Computed values

| crystal | symmetry | system | functional | energy of mixing [meV atom⁻¹] | ΔH_mix/[x(1 − x)] [eV per shared site] | calculated density [g/cm3] | excess volume relative to Vegard's law [%] |
|---|---|---|---|---|---|---|---|
| ZnGe0.893Si0.107As2 | I-42d | random alloy | r²SCAN | 0.4 | 0.017 | 5.24 | 0.0 |